- Cs2SbICl5 (P4/mmm): HSEsol cell volume (Z = 2) 614.9 Å³
- bismuth copper oxysulfide (BiCuOS) (P4/nmm): HSE06+D3 conventional cell volume (8 atoms) 121.8 Å³
- C3H3N7S3 (P-1): r²SCAN+rVV10 cell volume (Z = 2) 426.1 Å³
- Bi1 Ge2 Sb3 Te8 (Pm): rev-vdW-DF2 unit cell volume (14 atoms) 441.0 Å³, volume per atom 31.50 Å³
- C1 N2 S2 Zr4 (R-3m): DFT (PBE) unit-cell volume (hexagonal axes) 409.9 Å³, number of formula units Z 3, volume per atom 15.18 Å³
- niobium metal (Nb) (Im-3m): MACE-MPA-0 (machine-learned potential) unit cell volume (2 atoms) 36.50 Å³
- As1 In6 P2 Sb3 (P3m1): DFT (PBEsol) unit cell volume (Z = 1) 363.8 Å³
- NbCo (P63/mmc): DFT (r2SCAN) conventional cell volume (Z = 6) 167.1 Å³, volume per atom 13.92 Å³